PtTeCl2 [P-1, no. 2]; vdW-DF-cx; unit cell volume 187.9 Å³; number of atoms in the cell 8; volume per atom 23.49 Å³
InAl2P2As [P3m1]; r²SCAN; unit cell volume (6 atoms) 137.6 Å³; volume per atom 22.94 Å³
MgZn3STe3 [Amm2]; PBEsol+D3; unit cell volume 426.9 Å³; number of formula units Z 2
SnTeO4 [Cmmm]; SevenNet-0 (machine-learned potential); unit cell volume (Z = 2) 163.8 Å³
AuMoZr2 [Fm-3m, no. 225]; LDA; unit cell volume (Z = 4) 289.7 Å³
Hg3Cd3Se5Te [C2/m, no. 12]; PBEsol; unit cell volume (Z = 2) 563.1 Å³
wurtzite MnTe; LDA (remark: not the ground state); unit cell volume 119.7 Å³; number of atoms in the cell 4
BaAgIn6 [P4/mmm]; HSE06; unit cell volume 223.9 Å³; number of formula units Z 1; volume per atom 27.99 Å³
Dy2O2S [P-3m1, no. 164]; r²SCAN; unit cell volume 82.33 Å³; number of atoms in the cell 5
CoMgO2 [P3m1, no. 156]; PBE (remark: not the ground state); unit cell volume (Z = 2) 96.12 Å³
ZnCdMg2O4 [P-4m2, no. 115]; r²SCAN; unit cell volume 102.5 Å³; number of formula units Z 1; volume per atom 12.81 Å³
TaAlPb2O6 [Fm-3m, no. 225]; LDA; unit cell volume 466.5 Å³; number of formula units Z 4; volume per atom 11.66 Å³